First-principles data

Crystal & Symmetry & Case & Functional & Result & lab value \\
\hline
Ba3Rh7Zn2 & R-3m & - & r²SCAN & crystal binding energy relative to isolated atoms 4.19 eV per atom; density of states at the Fermi level 0.81 per eV per atom; unenhanced Sommerfeld coefficient γ 22.8 mJ/(mol K²); crystal density 9.18 g cm⁻³ & - \\
Sn2CdBeAs4 & I-4, no. 82 & - & r2SCAN+rVV10 & phonon entropy S_ph(50 K) 39.2 J/(mol K); phonon entropy S_ph(100 K) 101.6 J/(mol K); phonon entropy S_ph(200 K) 202.4 J/(mol K); phonon entropy S_ph(298 K) 272.8 J/(mol K); phonon entropy S_ph(600 K) 405.6 J/(mol K); phonon entropy S_ph(1000 K) 506.4 J/(mol K) & - \\
Ga16Co3Tb4 & P4/mmm, no. 123 & - & r²SCAN & E_above_hull 0.0 meV/atom; density of states at the Fermi level 0.16 per eV per atom; unenhanced Sommerfeld coefficient γ 9.0 mJ/(mol K²); crystal density 8.13 g cm⁻³ & - \\
monoclinic Nb2SrO6 & - & - & r2SCAN, harmonic, at constant volume & C_v (r2SCAN, harmonic, T = 298 K) 171.9 J/(mol K) & heat capacity = 170.2 J/(mol K) (298.15 K) \\
MgScPtRh & F-43m & - & r²SCAN & softest optical mode frequency at q = 0 (negative if unstable) 135.6 1/cm; α_V/3 (300 K) 10.74 ×10⁻⁶ K⁻¹; Grüneisen parameter at 300 K 1.919; isobaric heat capacity at 300 K 95.24 J/(mol K); absolute entropy at 298.15 K 127.64 J/(mol K) & - \\
Sr3Fe2RuO9 & P4/mmm & - & r2SCAN+U & E_above_hull 37 meV/atom; density of states at the Fermi level 0.06 per eV per atom; unenhanced Sommerfeld coefficient γ 2.2 mJ/(mol K²); crystal density 5.74 g cm⁻³ & - \\
Al16Co3Y4 & P4/mmm, no. 123 & - & r²SCAN & E_above_hull 16 meV/atom; crystal binding energy relative to isolated atoms 4.31 eV per atom; density of states at the Fermi level 0.21 per eV per atom; unenhanced Sommerfeld coefficient γ 11.3 mJ/(mol K²); crystal density 4.01 g cm⁻³ & - \\
Zn3Co4Nb2 & C2/m, no. 12 & - & r²SCAN & E_above_hull 55 meV/atom; crystal binding energy relative to isolated atoms 4.14 eV per atom; density of states at the Fermi level 0.33 per eV per atom; unenhanced Sommerfeld coefficient γ 6.93 mJ/(mol K²); crystal density 8.64 g cm⁻³ & - \\
SnNiSc & P-62m, no. 189 & - & r²SCAN & E_above_hull 0.0 meV/atom; crystal binding energy relative to isolated atoms 4.63 eV per atom; density of states at the Fermi level 0.29 per eV per atom; unenhanced Sommerfeld coefficient γ 2.04 mJ/(mol K²); crystal density 7.02 g cm⁻³; heat of formation with spin-orbit effects included -0.646 eV per atom & - \\
Au2PdMg3Sc3 & P-62m, no. 189 & - & r²SCAN & E_above_hull 17 meV/atom; crystal binding energy relative to isolated atoms 3.76 eV per atom; density of states at the Fermi level 0.95 per eV per atom; unenhanced Sommerfeld coefficient γ 20.07 mJ/(mol K²); crystal density 6.61 g cm⁻³; heat of formation with spin-orbit effects included -0.660 eV per atom & - \\
La8AsP3Se4 & R-3m, no. 166 & - & r2SCAN+rVV10 & E_above_hull 1 meV/atom; crystal binding energy relative to isolated atoms 5.77 eV per atom; density of states at the Fermi level 0.41 per eV per atom; unenhanced Sommerfeld coefficient γ 15.5 mJ/(mol K²); crystal density 5.89 g cm⁻³ & - \\
Nb4Mo3Ru & Pmmm & - & r²SCAN & E_above_hull 3 meV/atom; crystal binding energy relative to isolated atoms 6.33 eV per atom; density of states at the Fermi level 0.54 per eV per atom; unenhanced Sommerfeld coefficient γ 10.08 mJ/(mol K²); crystal density 9.59 g cm⁻³ & - \\
Pu2HgF7 & Cmmm, no. 65 & - & r²SCAN & E_above_hull 132 meV/atom; crystal binding energy relative to isolated atoms 4.80 eV per atom; density of states at the Fermi level 0.62 per eV per atom; unenhanced Sommerfeld coefficient γ 14.7 mJ/(mol K²); crystal density 6.89 g cm⁻³; heat of formation with spin-orbit effects included -3.492 eV per atom & - \\
Sc2Ba3O5Te & P4/mmm, no. 123 & - & r²SCAN & heat capacity C_v at 50 K 68 J/(mol K); heat capacity C_v at 100 K 135 J/(mol K); heat capacity C_v at 200 K 208 J/(mol K); heat capacity C_v at 298 K 238 J/(mol K); heat capacity C_v at 600 K 264 J/(mol K); heat capacity C_v at 1000 K 271 J/(mol K) & - \\
CoRh2Mo3 & P-6m2, no. 187 & under 8 GPa & PBEsol+DMFT & Sommerfeld coefficient γ 20.274 mJ/(mol K²) & - \\
SrCaGaGeN & P21/m & - & r²SCAN & phonon entropy S_ph(50 K) 15.5 J/(mol K); phonon entropy S_ph(100 K) 52.0 J/(mol K); phonon entropy S_ph(200 K) 113.5 J/(mol K); phonon entropy S_ph(298 K) 156.5 J/(mol K); phonon entropy S_ph(600 K) 239.0 J/(mol K); phonon entropy S_ph(1000 K) 301.5 J/(mol K) & - \\